formula, symmetry, case, method, remark, calculated bandgap energy [eV], experimental value
Ga3AlN4, Amm2, -1.5% uniaxial strain along [001], DD-PBE0, -, 3.68, "Al0.25Ga0.75N (alloy): optical gap = 4.2 eV (film, nanostructure, 10 K, approximate absorption edge, waveguide layer in GaN quantum dot heterostructure, photoluminescence excitation)"
NbNiCuAl, I4̄m2, -, hybrid DFT (HSE06), -, 0.00, -
C₁₈H₁₆Cl₂N₄O₂S₂, P1̄, -, hybrid DFT (HSE06), -, 3.39, -
Sc₃MgO, Cmcm, -, DFT (r2SCAN), -, 0.00, -
Y₆Ni₂LiCu₃Al₆, P6̄, -, DFT (r2SCAN), -, 0.00, -
CrSnSeO₄, P1, -, r2SCAN+U+rVV10, -, 0.00, -
In₃SbTe₂, P3̄m1, -, r2SCAN+rVV10, -, 0.00, -
HoZn3, Pnma, -, DFT (r2SCAN), 4f levels left out, 0.00, -